r2SCAN run on Rh3Mg9La (#12) finished: La-site V_zz = 7.17 ×10²¹ V/m², η_Q(La) = 0.30, La NQCC (absolute value) = 35.7 MHz, position of the highest-frequency peak in the lanthanum NQR spectrum = 7.58 MHz
r2SCAN run on Ga2Ag4Y (#65) (remark: metallic, and in good metals electrons carry most of the heat) finished: B/G ratio = 4.15, longitudinal sound velocity = 3.84 km s⁻¹, v_t = 1.64 km s⁻¹, average speed of sound = 1.85 km s⁻¹, Debye temperature (Θ_D) = 207 K, κ_ph,min = 0.56 W m-1 K-1